| Formula | Symmetry | System | Method | Remark | Result |
|---|---|---|---|---|---|
| In2 Rh3 Sn1 Y3 | Amm2 | - | r2SCAN meta-GGA | - | shear modulus 29.0 GPa; Young's modulus 79.9 GPa; Poisson ratio 0.38; density 8.08 g/cm³; hydrostatic bulk modulus 108 GPa; universal anisotropy index 1.1 |
| K2CaMgAs2 | P-4m2 | - | HSE06 hybrid DFT | - | electron effective mass 0.18 m_e |
| HfVGa | Imma | - | r2SCAN+rVV10 | - | density 9.92 g/cm³; energy above competing phases 40 meV/atom; cohesive energy 5.29 eV/atom; states at Fermi level 0.60 per eV per atom |
| Ru4 Sc3 Ti1 | R-3m | - | r2SCAN meta-GGA | metallic, and in good metals electrons carry most of the heat | bulk over shear modulus 2.41; longitudinal sound speed 5.82 km/s; transverse sound speed 3.01 km/s; mean sound speed 3.37 km/s; Debye temperature 400 K; minimum lattice thermal conductivity 1.0 W/(m K) |
| Mg5Ag2Ga5 | C2/m | - | r2SCAN meta-GGA | - | calculated band gap 0.00 eV |
| Al1 Hf1 Mn2 | Fm-3m | (331) facet | r2SCAN meta-GGA | perhaps lowered by a distortion | surface energy 1.77 J/m2 |
| Cl6 Cs1 Pu1 Zn1 | P312 | - | r2SCAN+rVV10 | - | nearest neighbours (Zn–Cl) 2.47 Å; nearest neighbours (Pu–Cl) 2.72 Å; nearest neighbours (Cs–Cl) 3.43 Å |
| CePt2In7 | I4/mmm | - | r2SCAN meta-GGA | - | electrons per atom (filled shells, Ce 5d) 2.6; band centre from the Fermi level (filled shells, Ce 5d) -2.35 eV; electrons per atom (filled shells, Ce 4f) 1.1; band centre from the Fermi level (filled shells, Ce 4f) -0.36 eV; electrons per atom (filled shells, Pt 5d) 9.0; band centre from the Fermi level (filled shells, Pt 5d) -3.51 eV |
| Cu1 Ga1 Hg2 Te4 | I-42m | - | HSE06+D3 | - | formation energy -0.26 eV/atom |
| Pd1 Rh1 V1 | Cmcm | - | r2SCAN with spin–orbit coupling | - | magnetic anisotropy energy 0.045 meV per magnetic atom |
| Ge1 I2 La2 | R-3m | - | GW (G0W0@r2SCAN) | - | calculated least direct gap 0.78 eV; quasiparticle weight at valence top 0.70; quasiparticle weight at conduction bottom 0.70; calculated band gap with spin-orbit coupling 0.65 eV; calculated least direct gap with spin-orbit coupling 0.76 eV |
| Au1 O2 Pd1 | P63/mmc | substitutional In impurity at the Au site (InAu), 1-in-8 replacement | HISS | doubtful: the cell isn't fully relaxed | density of states within about 0.4 eV of the Fermi level 0.354 states/eV per atom |